HoNiSb in F-43m, at 600 K by DFT (r2SCAN) -> median heat-carrier MFP 16 nm, median group velocity v_g of the heat carriers 2.4 km s⁻¹, median lifetime of heat-carrying phonons 7.0 ps
Mo2STe3 in No. 164, ordering with P3m1 symmetry, 14% of pairs unlike by rev-vdW-DF2 (remark: doubtful: a label or description may not fit the structure that was computed) -> ΔE relative to the P3m1 ordered structure (22% unlike pairs) 3.813 meV atom⁻¹